DFT results

Compound	Symmetry	Method	Result
MoAuN	P3m1	DFT (r2SCAN)	unit-cell volume 976.6 Å³; number of atoms in the cell 78; volume per atom 12.52 Å³
CmRhIr	Imma	DFT (r2SCAN)	cell volume 216.7 Å³; number of atoms in the cell 12
AuCs4H3	Pmmm	hybrid DFT (HSE06)	unit cell volume 308.0 Å³; number of atoms in the cell 8
ZnBeSeTe	R3m	PET-OMat-S (machine-learned potential)	volume of the conventional unit cell (hexagonal axes, Z = 3) 280.5 Å³; volume per atom 23.37 Å³
Sn17In2	C2	DFT (r2SCAN)	unit cell volume (Z = 2) 1396 Å³
La4Pt3	R-3c	DFT (r2SCAN)	volume of the conventional unit cell (hexagonal axes) 1171 Å³; number of formula units Z 6
TaNbN2	Imm2	DFT (PBEsol)	unit cell volume 85.20 Å³; number of atoms in the cell 8
ordered In0.5Al0.5P	I-42d	DFT (r2SCAN)	volume of the conventional unit cell 366.8 Å³; number of atoms in the cell 16
In3CuAg4	P3m1	DFT (r2SCAN)	unit cell volume 152.0 Å³; number of atoms in the cell 8; volume per atom 19.00 Å³
Al3ZnEu	F222	hybrid DFT (HSE06)	volume of the unit cell (20 atoms) 420.1 Å³
SnNiCu2O4	P2/m	revPBE0	conventional cell volume (Z = 1) 99.50 Å³
AgLiB2C2	Imm2	DFT (PBEsol)	unit cell volume 213.1 Å³; number of formula units Z 4; volume per atom 8.877 Å³
GaCo4Mn2	R-3m	DFT (r2SCAN)	unit cell volume (hexagonal axes, 42 atoms) 484.7 Å³
V9Co3Ni4B18N18Cl32	P3m1	r2SCAN+rVV10	volume of the unit cell (Z = 1) 1377 Å³; volume per atom 16.39 Å³
SnGa3Pt12	P4/mmm	DFT (r2SCAN)	cell volume (16 atoms) 244.2 Å³; volume per atom 15.26 Å³
NiMn2O6	P42/mnm	r2SCAN+U	conventional cell volume 162.4 Å³; number of formula units Z 2